{"formula": "CaPdAl3", "sg": "P21/m", "xc": "r2SCAN", "number of 4d electrons per palladium atom in filled states": 9.4, "mean energy of the filled palladium 4d states measured from the Fermi level [eV]": -4.24, "number of 3p electrons per aluminum atom in filled states": 2.3, "mean energy of the filled aluminum 3p states measured from the Fermi level [eV]": -3.08}
{"formula": "Rh6Ga5Ge", "sg": "Cmmm", "xc": "r2SCAN", "number of 4s electrons per germanium atom in filled states": 1.3, "mean energy of the filled germanium 4s states measured from the Fermi level [eV]": -10.16, "number of 4p electrons per germanium atom in filled states": 2.5, "mean energy of the filled germanium 4p states measured from the Fermi level [eV]": -5.17}
{"formula": "Ni3Pt", "sg": "Cmcm", "xc": "r2SCAN", "number of 3d electrons per nickel atom in filled states": 8.8, "mean energy of the filled nickel 3d states measured from the Fermi level [eV]": -2.14, "number of 5d electrons per platinum atom in filled states": 9.0, "mean energy of the filled platinum 5d states measured from the Fermi level [eV]": -4.17}
{"formula": "Ca2Zn6In", "sg": "P-3m1", "xc": "r2SCAN", "number of 3d electrons per zinc atom in filled states": 10, "mean energy of the filled zinc 3d states measured from the Fermi level [eV]": -7.56, "number of 5s electrons per indium atom in filled states": 1.6, "mean energy of the filled indium 5s states measured from the Fermi level [eV]": -5.86, "number of 5p electrons per indium atom in filled states": 3.7, "mean energy of the filled indium 5p states measured from the Fermi level [eV]": -2.47}
{"formula": "LaTa2Ir2", "sg": "I4/mmm", "xc": "r2SCAN", "number of 5d electrons per iridium atom in filled states": 7.8, "mean energy of the filled iridium 5d states measured from the Fermi level [eV]": -3.80}
{"formula": "C4H4N6O5", "sg": "P21/c", "xc": "r2SCAN+rVV10", "number of 2p electrons per nitrogen atom in filled states": 2.9, "centre of gravity of the occupied N 2p states with respect to the top of the valence band [eV]": -6.62}
{"formula": "NaCr(SeO4)2", "sg": "C2/m", "xc": "r2SCAN", "number of 3d electrons per chromium atom in filled states": 4.0, "centre of gravity of the occupied Cr 3d states with respect to the top of the valence band [eV]": -2.04, "number of 4p electrons per selenium atom in filled states": 1.4, "centre of gravity of the occupied Se 4p states with respect to the top of the valence band [eV]": -6.52, "number of 2p electrons per oxygen atom in filled states": 4.9, "centre of gravity of the occupied O 2p states with respect to the top of the valence band [eV]": -3.44}
{"formula": "Ni3RuPt", "sg": "P-1", "xc": "r2SCAN", "number of 3d electrons per nickel atom in filled states": 8.7, "mean energy of the filled nickel 3d states measured from the Fermi level [eV]": -2.13, "number of 4d electrons per ruthenium atom in filled states": 7.3, "mean energy of the filled ruthenium 4d states measured from the Fermi level [eV]": -3.05, "number of 5d electrons per platinum atom in filled states": 9.0, "mean energy of the filled platinum 5d states measured from the Fermi level [eV]": -4.04}
{"formula": "La7Sb", "sg": "Fm-3m", "xc": "r2SCAN", "number of 5p electrons per antimony atom in filled states": 3.6, "mean energy of the filled antimony 5p states measured from the Fermi level [eV]": -2.55}
{"formula": "TiAu2Zn2", "sg": "Cmcm", "xc": "r2SCAN", "number of 3d electrons per titanium atom in filled states": 3.2, "mean energy of the filled titanium 3d states measured from the Fermi level [eV]": -1.96, "number of 5d electrons per gold atom in filled states": 9.7, "mean energy of the filled gold 5d states measured from the Fermi level [eV]": -5.30, "number of 3d electrons per zinc atom in filled states": 10, "mean energy of the filled zinc 3d states measured from the Fermi level [eV]": -7.73}
{"formula": "Ca3CoGa3", "sg": "C2/m", "xc": "r2SCAN", "number of 3d electrons per cobalt atom in filled states": 7.8, "mean energy of the filled cobalt 3d states measured from the Fermi level [eV]": -2.04, "number of 4s electrons per gallium atom in filled states": 1.4, "mean energy of the filled gallium 4s states measured from the Fermi level [eV]": -6.09, "number of 4p electrons per gallium atom in filled states": 2.9, "mean energy of the filled gallium 4p states measured from the Fermi level [eV]": -1.75}
{"formula": "HeSiO2", "sg": "R-3c", "xc": "r2SCAN", "number of 3p electrons per silicon atom in filled states": 0.9, "centre of gravity of the occupied Si 3p states with respect to the top of the valence band [eV]": -4.90, "number of 2p electrons per oxygen atom in filled states": 5.2, "centre of gravity of the occupied O 2p states with respect to the top of the valence band [eV]": -2.86}
{"formula": "Sr3Ce2ThAs6", "sg": "C2/m", "xc": "r2SCAN+rVV10", "number of 5d electrons per cerium atom in filled states": 2.2, "number of 4f electrons per cerium atom in filled states": 1.0, "centre of gravity of the occupied Ce 4f states with respect to the top of the valence band [eV]": -0.50, "number of 6d electrons per thorium atom in filled states": 2.5, "number of 5f electrons per thorium atom in filled states": 0.5, "centre of gravity of the occupied Th 5f states with respect to the top of the valence band [eV]": -0.76}
{"formula": "Ba7AuBi2O2", "sg": "I4/mmm", "xc": "r2SCAN+rVV10", "number of 5p electrons per barium atom in filled states": 5.9, "mean energy of the filled barium 5p states measured from the Fermi level [eV]": -14.42, "number of 5d electrons per gold atom in filled states": 9.8, "mean energy of the filled gold 5d states measured from the Fermi level [eV]": -4.02, "number of 6s electrons per bismuth atom in filled states": 1.8, "mean energy of the filled bismuth 6s states measured from the Fermi level [eV]": -10.47}
{"formula": "FrAgGeF6", "sg": "P312", "xc": "r2SCAN", "number of 4d electrons per silver atom in filled states": 10, "centre of gravity of the occupied Ag 4d states with respect to the top of the valence band [eV]": -0.50, "number of 4s electrons per germanium atom in filled states": 0.5, "centre of gravity of the occupied Ge 4s states with respect to the top of the valence band [eV]": -8.51, "number of 4p electrons per germanium atom in filled states": 0.7, "centre of gravity of the occupied Ge 4p states with respect to the top of the valence band [eV]": -5.71}
{"formula": "CaLa2Y3Te6", "sg": "C2/m", "xc": "r2SCAN+rVV10", "number of 5p electrons per tellurium atom in filled states": 4.6, "mean energy of the filled tellurium 5p states measured from the Fermi level [eV]": -4.31}
{"formula": "C10H4N2S6", "sg": "P-1", "xc": "r2SCAN+rVV10", "number of 3p electrons per sulfur atom in filled states": 3.7, "centre of gravity of the occupied S 3p states with respect to the top of the valence band [eV]": -4.89}
{"formula": "La2Ru2In", "sg": "C2/c", "xc": "r2SCAN", "number of 5s electrons per indium atom in filled states": 1.2, "mean energy of the filled indium 5s states measured from the Fermi level [eV]": -5.89, "number of 5p electrons per indium atom in filled states": 2.0, "mean energy of the filled indium 5p states measured from the Fermi level [eV]": -2.20}
{"formula": "Ba8MgAu2", "sg": "C2/m", "xc": "r2SCAN", "number of 5p electrons per barium atom in filled states": 6.0, "mean energy of the filled barium 5p states measured from the Fermi level [eV]": -14.61, "number of 5d electrons per gold atom in filled states": 9.8, "mean energy of the filled gold 5d states measured from the Fermi level [eV]": -4.61}
{"formula": "NiPd12Bi3", "sg": "P4/mmm", "xc": "r2SCAN", "number of 6p electrons per bismuth atom in filled states": 2.9, "mean energy of the filled bismuth 6p states measured from the Fermi level [eV]": -4.64}
{"formula": "SrAgGa", "sg": "C2/m", "xc": "r2SCAN", "number of 4d electrons per silver atom in filled states": 9.8, "mean energy of the filled silver 4d states measured from the Fermi level [eV]": -4.91, "number of 4s electrons per gallium atom in filled states": 1.4, "mean energy of the filled gallium 4s states measured from the Fermi level [eV]": -6.08, "number of 4p electrons per gallium atom in filled states": 2.8, "mean energy of the filled gallium 4p states measured from the Fermi level [eV]": -1.88}
{"formula": "Mg17MnAl11", "sg": "Cm", "xc": "r2SCAN", "number of 3d electrons per manganese atom in filled states": 5.7, "mean energy of the filled manganese 3d states measured from the Fermi level [eV]": -3.07, "number of 3p electrons per aluminum atom in filled states": 3.1, "mean energy of the filled aluminum 3p states measured from the Fermi level [eV]": -3.15}
{"formula": "VCoB2", "sg": "Pnma", "xc": "r2SCAN", "number of 3d electrons per vanadium atom in filled states": 3.9, "mean energy of the filled vanadium 3d states measured from the Fermi level [eV]": -2.59, "number of 3d electrons per cobalt atom in filled states": 7.8, "mean energy of the filled cobalt 3d states measured from the Fermi level [eV]": -2.48, "number of 2p electrons per boron atom in filled states": 2.6, "mean energy of the filled boron 2p states measured from the Fermi level [eV]": -5.06}
{"formula": "Ta2MnRh9", "sg": "P4/mmm", "xc": "r2SCAN", "number of 5d electrons per tantalum atom in filled states": 3.7, "mean energy of the filled tantalum 5d states measured from the Fermi level [eV]": -3.30, "number of 3d electrons per manganese atom in filled states": 5.5, "mean energy of the filled manganese 3d states measured from the Fermi level [eV]": -2.79, "number of 4d electrons per rhodium atom in filled states": 8.2, "mean energy of the filled rhodium 4d states measured from the Fermi level [eV]": -2.93}
{"formula": "La3Ni2B2N3", "sg": "I4/mmm", "xc": "r2SCAN", "number of 5d electrons per lanthanum atom in filled states": 1.6, "mean energy of the filled lanthanum 5d states measured from the Fermi level [eV]": -3.01, "number of 4f electrons per lanthanum atom in filled states": 0.2, "mean energy of the filled lanthanum 4f states measured from the Fermi level [eV]": -2.54, "number of 3d electrons per nickel atom in filled states": 8.8, "mean energy of the filled nickel 3d states measured from the Fermi level [eV]": -2.50}
{"formula": "Y4CAsS2", "sg": "I4/mmm", "xc": "r2SCAN", "number of 4d electrons per yttrium atom in filled states": 2.0, "number of 2p electrons per carbon atom in filled states": 3.4, "mean energy of the filled carbon 2p states measured from the Fermi level [eV]": -1.81, "number of 4s electrons per arsenic atom in filled states": 1.5, "mean energy of the filled arsenic 4s states measured from the Fermi level [eV]": -11.04, "number of 4p electrons per arsenic atom in filled states": 4.0}
{"formula": "Ni3S4", "sg": "Fd-3m", "xc": "r2SCAN", "number of 3d electrons per nickel atom in filled states": 8.6, "mean energy of the filled nickel 3d states measured from the Fermi level [eV]": -2.82, "number of 3p electrons per sulfur atom in filled states": 4.6, "mean energy of the filled sulfur 3p states measured from the Fermi level [eV]": -4.48}
{"formula": "LiTl2PbBr5", "sg": "Cmc21", "xc": "r2SCAN+rVV10", "number of 4p electrons per bromine atom in filled states": 5.4, "centre of gravity of the occupied Br 4p states with respect to the top of the valence band [eV]": -1.86}
{"formula": "C12H32Cl2MgN4O6", "sg": "P-1", "xc": "r2SCAN+rVV10", "number of 2p electrons per nitrogen atom in filled states": 2.9, "centre of gravity of the occupied N 2p states with respect to the top of the valence band [eV]": -4.19, "number of 1s electrons per hydrogen atom in filled states": 0.6, "centre of gravity of the occupied H 1s states with respect to the top of the valence band [eV]": -5.08, "number of 2p electrons per carbon atom in filled states": 2.8, "centre of gravity of the occupied C 2p states with respect to the top of the valence band [eV]": -5.06}
{"formula": "Zr2FePdSb2", "sg": "I-42d", "xc": "r2SCAN", "number of 5s electrons per antimony atom in filled states": 1.5, "centre of gravity of the occupied Sb 5s states with respect to the top of the valence band [eV]": -10.13, "number of 5p electrons per antimony atom in filled states": 3.7, "centre of gravity of the occupied Sb 5p states with respect to the top of the valence band [eV]": -3.47}
{"formula": "BiPt2O6", "sg": "P-31m", "xc": "r2SCAN", "number of 6s electrons per bismuth atom in filled states": 1.7, "mean energy of the filled bismuth 6s states measured from the Fermi level [eV]": -8.94, "number of 6p electrons per bismuth atom in filled states": 1.2, "mean energy of the filled bismuth 6p states measured from the Fermi level [eV]": -4.84, "number of 5d electrons per platinum atom in filled states": 7.5, "mean energy of the filled platinum 5d states measured from the Fermi level [eV]": -4.14}
{"formula": "Hf4TiIn3", "sg": "P4/mmm", "xc": "r2SCAN", "number of 5d electrons per hafnium atom in filled states": 3.1, "mean energy of the filled hafnium 5d states measured from the Fermi level [eV]": -1.65, "number of 3d electrons per titanium atom in filled states": 2.8, "mean energy of the filled titanium 3d states measured from the Fermi level [eV]": -1.28, "number of 5s electrons per indium atom in filled states": 1.0, "mean energy of the filled indium 5s states measured from the Fermi level [eV]": -6.30}